| formula | space group | method | computed energy gap for one spin direction [eV] |
|---|---|---|---|
| cubic Mn7O12 | Im-3, No. 204 | DFT-HSE06 | 3.78 |
| trigonal NiFeIrO6 | P-31c, No. 163 | DFT-HSE06 | 0.92 |
| rhombohedral CeCr4Se8 | R-3m, No. 166 | DFT-HSE06 | 2.00 |
| K2CrVN4 | I-4 | DFT-HSE06 | 2.61 |